DFT results

Formula; Symmetry; Case; Theory; Remark; Result; measured
Fe8Co2Ge; C2/m; -; r2SCAN meta-GGA; metallic, and in good metals electrons carry most of the heat; "bulk over shear modulus 2.23; longitudinal sound speed 5.75 km/s; transverse sound speed 3.05 km/s; mean sound speed 3.40 km/s; Debye temperature 445 K; minimum lattice thermal conductivity 1.3 W/(m K)"; -
KTl2Np3S8; R3m, #160; -; r2SCAN+rVV10; -; "nearest neighbours (Np–S) 2.65 Å; nearest neighbours (Tl–S) 2.90 Å; nearest neighbours (K–S) 3.01 Å"; -
Ti4IrIn; C2/m; -; r2SCAN meta-GGA; -; "wavelength (dip in reflectance) 400 nm; reflectance (dip in reflectance) 47 %"; -
Heusler Co2MnGe; -; -; r2SCAN meta-GGA; -; net magnetic moment 1.25 μB per atom; saturation moment per atom 1.27 μB (low temperature compared to Tc, SQUID magnetometry)
CaIr12B6; R-3m, #166; -; r2SCAN meta-GGA; -; "unscreened plasma energy of free electrons 2.92 eV; least unscreened plasma energy over polarisations 2.79 eV; lowest plasmon 16.45 eV; sunlight absorbed by an opaque piece 42 %; daylight through a 10 nm film 17 %; width of hyperbolic range 0.00 eV"; -
La4PdRh3; Cm, #8; -; r2SCAN meta-GGA; -; bulk modulus 78 GPa; -
NaAuCl6; C2/m, #12; -; HSE06 hybrid DFT; -; calculated band gap 3.05 eV; -
Cu2CdGeSe3Te; Cm, #8; S_Te, sublattice concentration 1/4; HSE06 hybrid DFT; -; "calculated widest gap near the Fermi level 0.791 eV; calculated gap between filled and empty levels 0.791 eV"; -
U2SnN2; I4/mmm, #139; -; r2SCAN meta-GGA; -; "field gradient Vzz (Sn) -13.3 ×10²¹ V/m²; field gradient's asymmetry (Sn) 0.00; field gradient Vzz (N) 0.22 ×10²¹ V/m²; field gradient's asymmetry (N) 0.00; quadrupole coupling size (N) 0.111 MHz; highest NQR line (N) 0.083 MHz"; -
La2ScCrS6; P21/c, #14; -; r2SCAN meta-GGA; -; "shear modulus 40.9 GPa; Young's modulus 105 GPa; Poisson ratio 0.29; density 4.35 g/cm³; hydrostatic bulk modulus 82.3 GPa; universal anisotropy index 0.39"; -
Cs2CaMnF6; Fm-3m, #225; -; DFT (PBEsol); -; largest spin moment on one atom 4.368 μB; -
Pb2CuUS5; Cmc21, #36; -; r2SCAN meta-GGA; -; net magnetic moment 0.00 μB per atom; -
YScCmSbO7; Imma, #74; -; r2SCAN meta-GGA; -; "hole mass (along a) 1.5 m_e; hole mass (along c) 31 m_e; hole mass (along b) 39 m_e"; -
Y4SnCSb; Cmcm, #63; -; r2SCAN meta-GGA; -; "colour CIELAB (L*) 70; colour CIELAB (a*) -2; colour CIELAB (b*) 2; colour CIELAB (C*) 3"; -
In0.6875Al0.3125As0.75P0.25/In0.9375Ga0.0625P heterojunction on InP(001); -; -; HSE06+SOC; -; "electron barrier from the first layer into the second -0.071 eV; hole barrier from the first layer into the second 0.201 eV; calculated first layer's gap 1.236 eV; calculated second layer's gap 1.365 eV"; -
CuSiBO4; I-4, #82; -; r2SCAN+U; -; formation energy -2.35 eV per atom; -
K2CuCrS4; Fddd, #70; -; r2SCAN+rVV10; -; "mean Bader charge (K) 0.83 e; mean Bader charge (Cu) 0.54 e; mean Bader charge (Cr) 1.31 e; mean Bader charge (S) -0.88 e"; -
Y4BiSb2As; P2/m, #10; -; r2SCAN+rVV10; -; "reflectance (450 nm) 36 %; reflectance (550 nm) 38 %; reflectance (633 nm) 39 %; reflectance (650 nm) 39 %"; -
InAsS3; Pnma; interstitial As; r2SCAN+rVV10 with HSE06 band edges; -; emission width at 300 K (hole capture at charge +1) 0.34 eV; -
BaTa2O6; P-31m; O vacancy; r2SCAN with HSE06 band edges; -; "transition level above valence band (-1/-2) 5.40 eV; transition level below conduction band (-1/-2) 0.53 eV"; -
Sr2Pd7ZnP3; I-4m2; -; r2SCAN meta-GGA; -; formation energy -0.81 eV per atom; -
indium phosphide (100) (F-43m)/InGaAs2(001) (P-4m2) [zincblende (100)] stack, fit 4; -; -; r2SCAN+rVV10; not checked against measurements; "valence offset (film less substrate) -0.44 eV; conduction offset (film less substrate) 0.38 eV"; -
Ca2Pt2O5; P21/c, #14; -; r2SCAN meta-GGA; -; calculated least direct gap 1.79 eV; -
CsLiZn2Cl6; C2/c, #15; -; r2SCAN+rVV10; -; "energy above hull 64 meV/atom; cohesive energy 3.09 eV/atom; density 3.04 g/cm³"; -